* half-Heusler ZrNiSn (F-43m, cubic), evaluated at temperature T = 300 K: DFT (r2SCAN) median free path (heat carriers) 47 nm, median speed (heat carriers) 2.9 km/s, median lifetime (heat carriers) 14 ps
* lanthanum zinc nickel oxide (La₂ZnNiO₆) (R-3, rhombohedral), (21-31) surface plane, nonmagnetic calculation: DFT (r2SCAN) (remark: may be polar) surface energy 1.7 J/m²
* Mg(H2PO2)2·6H2O (P42/nmc): r2SCAN+rVV10 shifted to the HSE06 gap onset of direct absorption at 1 per μm 7.45 eV, calculated onset above band gap 0.14 eV, onset of direct absorption at 10 per μm 7.88 eV, direct absorption at 589 nm 0.00 per μm, efficiency of an ideal solar cell 0.5 μm thick by direct absorption 0.0 %
* calcium bismuth oxide (CaBi₂O₄) (Imma, orthorhombic): DFT (r2SCAN) gap slope with pressure 0.5 meV/GPa, calculated gap slope with log volume -0.05 eV, calculated least direct gap slope with log volume -0.14 eV, hydrostatic bulk modulus 110 GPa
* Mg₂CuAg intermetallic (Fm-3m, cubic): DFT (r2SCAN) absorption of a small sphere in water (400 to 700 nm) 12 μm²/μm³, absorption of a small sphere in water (700 to 1350 nm) 3.1 μm²/μm³
* HgScBr3 (R-3): hybrid DFT (HSE06) calculated least direct gap 2.34 eV, calculated band gap with spin-orbit coupling 1.91 eV, calculated least direct gap with spin-orbit coupling 2.35 eV
* niobium ruthenium tin boride (Nb₂Ru₅SnB₂) (P4/mbm, tetragonal): DFT (r2SCAN) interband ε2 (3 eV) 26, interband ε2 (5 eV) 13
* MnCoZn₂ intermetallic (I4/mmm, tetragonal), pressure: 9 GPa: PBEsol+DMFT largest lasting moment of a d shell in the paramagnet 3.031 μB, largest instantaneous moment of a d shell 3.251 μB
* magnesium beryllium rhodium boride (Mg₂BeRh₅B₂) (P4/mbm, tetragonal), gallium on the boron site (Ga_{B}), 1 out of 8: PET-OMat-S (machine-learned potential) substitution energy 1.5 eV
* vanadium ruthenium phosphide (VRuP) (F-43m, cubic): DFT (r2SCAN) volume 15 Å³ per atom
* neodymium palladium hydride (NdPd₃H₄) (P6₃/mmc, hexagonal): r2SCAN+rVV10 (remark: 4f moments left out) magnetic moment 0.0 μB per atom
* barium strontium chloride (BaSr₃Cl₈) (I4/mmm, tetragonal): r2SCAN+rVV10 electron effective mass 0.73 electron masses